Calculated properties

AlLa3S (Pm-3m, No. 221) was studied in PBEsol, where its νH equals 0.289, its polycrystalline P-wave velocity equals 4.355 km s⁻¹, its aggregate shear-wave velocity VS equals 2.373 km s⁻¹ and its elastic Debye temperature θD equals 249.2 K.
Hf2Ni2InBi (I-42d) was studied in r2SCAN, where its energy separation between the two highest valence bands equals 0.00 eV.
O6Se2SrZn (P2_1/c, No. 14) was studied in r2SCAN, where its magnitude of CQ(Zn) equals 12.4 MHz and its highest pure quadrupole resonance frequency of zinc equals 3.32 MHz.
CuGaGe2La (I-4m2, No. 119) was studied in r2SCAN, where its Ga 4s orbital occupancy per atom equals 1.0, its barycentre of the filled part of the Ga 4s band referenced to the Fermi energy equals -7.49 eV, its Ga 4p orbital occupancy per atom equals 2.1, its barycentre of the filled part of the Ga 4p band referenced to the Fermi energy equals -4.69 eV, its Ge 4s orbital occupancy per atom equals 1.3 and its barycentre of the filled part of the Ge 4s band referenced to the Fermi energy equals -8.81 eV.
Within r2SCAN, PbTl8 (I4/mmm, No. 139) is found to have an electronic density of states N(EF) with SO coupling of 0.40 per eV per atom.
A Li dopant on a Sr site in CaSiSr (Pnma, No. 62) was studied in r²SCAN with HSE06 band edges, where its acceptor level (0/-1) above Ev equals 0.01 eV and its acceptor level (0/-1) below Ec equals 0.84 eV.
B4Mn2Ta(112) (Immm, No. 71) (B termination above MnB) was studied in r2SCAN, where its sphere-integrated magnetic moment of the topmost manganese atoms equals 3.00 μ_B.
Within SG4, Hf4SSe9Ti (P3m1, No. 156) (remark: doubtful: it includes the strain energy of another functional's geometry) is found to have a formation enthalpy of -1.3 eV per atom.